{"compound": "CaAu₁₁Si (calcium gold silicide)", "space_group": "C2/m, #12", "method": "DFT-r2SCAN", "mean atoms-in-molecules (AIM) basin volume for Ca [Å^3]": 14.2, "mean atoms-in-molecules (AIM) basin volume for Au [Å^3]": 19.8, "mean atoms-in-molecules (AIM) basin volume for Si [Å^3]": 11.8}
{"compound": "HfNb₅C₆ (hafnium niobium carbide)", "space_group": "C2/m, #12", "method": "DFT-r2SCAN", "computed band gap [eV]": 0.00}
{"compound": "Ag₃BiSe₄ (silver bismuth selenide)", "space_group": "C2/m, #12", "system": "(100) face, outermost layer Se, subsurface 2 Ag and, on the other side, outermost layer AgBiSe₂, subsurface Se", "method": "DFT-r2SCAN", "avg. surface energy γs [J/m2]": 0.39, "average isotropic surface stress (positive = tensile) [N/m]": 1.3}
{"compound": "ZnP₂N₄", "space_group": "R-3, #148", "method": "DFT-r2SCAN", "ω_max [cm⁻¹]": 1226, "ωLO,max at Γ [cm⁻¹]": 1226, "arithmetic mean of the phonon frequencies [cm⁻¹]": 576, "θD (from mean phonon frequency) [K]": 1106, "widest phononic band gap [cm⁻¹]": 47, "vibrational zero-point energy [meV atom⁻¹]": 107.2}
{"compound": "ZnAlSbTe", "space_group": "R3m, #160", "system": "antisite tellurium on the antimony sublattice (Te_Sb), in the growth that favours it most", "method": "r2SCAN+rVV10 with HSE06 band edges", "energy of defect formation with the Fermi level at the gap centre [eV]": 0.53}
{"compound": "FeCr7N8", "space_group": "P2/m", "method": "DFT-r2SCAN", "maximum local magnetic moment [Bohr magnetons]": 3.56, "magnetic polarization J [T]": 0.00, "energy of the lowest non-ferromagnetic order relative to the ferromagnetic state [meV per magnetic atom]": -219}
{"compound": "MgPtF₆ (magnesium platinum fluoride)", "space_group": "C2/m, #12", "method": "r2SCAN+rVV10", "B/G": 1.81, "vl [km s⁻¹]": 3.95, "transverse elastic wave velocity vt [km s⁻¹]": 2.23, "mean sound speed [km s⁻¹]": 2.48, "Debye temp. [K]": 321, "κL,min [W/(m K)]": 0.88}
{"compound": "ZrCoC (zirconium cobalt carbide)", "space_group": "P-62m, #189", "method": "DFT-r2SCAN", "Vzz(Zr) [×10²¹ V/m²]": -1.38, "Zr quadrupolar asymmetry parameter ηQ": 0.72, "abs(CQ) for Zr [MHz]": 5.89, "position of the highest-frequency peak in the zirconium NQR spectrum [MHz]": 1.63, "Vzz(Co) [×10²¹ V/m²]": 0.26, "Co quadrupolar asymmetry parameter ηQ": 0.98}